Computed values

At the AM05 level, Ga4BaSi3 (P4/mmm, No. 123) (at the lattice parameters of BaGa4Al3) shows a D(E) averaged from about 0.2 eV below to about 0.2 eV above E_F of 0.350 states/eV per atom.
At the PBEsol level, Au5Nb (Cmmm, No. 65) shows a D(E) averaged from about 0.2 eV below to about 0.2 eV above E_F of 0.873 states/eV per atom.
At the WC level, a Cu2Ba3O5(010) slab (Immm, No. 71) (8.1 Å thick film) shows a D(E) averaged from about 0.2 eV below to about 0.2 eV above E_F of 0.698 states/eV per atom.
According to HSE06, an In4Sr3Ge2(110) slab (C2/m, No. 12) (4.3 Å thick film) has a D(E) averaged from about 0.2 eV below to about 0.2 eV above E_F of 0.463 states/eV per atom.